Computed values

VRhIr$_{2}$ (Cmcm, #63)
functional: r2SCAN meta-GGA
reflectivity for light of wavelength 450 nm: 71 %
reflectivity for light of wavelength 550 nm: 69 %
reflectivity for light of wavelength 633 nm: 67 %
reflectivity for light of wavelength 650 nm: 67 %

ordered Sc$_{0.5}$Al$_{0.5}$N (Pmc2$_{1}$, #26), point defect Mg$_\text{Al}$
functional: r2SCAN with HSE06 band edges
N$_{unpaired}$ (q = +2): 1
N$_{unpaired}$ (q = +1): 0.00
N$_{unpaired}$ (q = -1): 0.00

BiCoRuO6 (P312)
functional: r2SCAN+U
magnetic moment per atom: 0.23 μB per atom

NpSn$_{2}$S$_{4}$ (Cmmm, #65)
functional: r2SCAN+rVV10
S 3p orbital occupancy per atom: 4.5
occupied S 3p band centre relative to E$_{F}$: -3.30 eV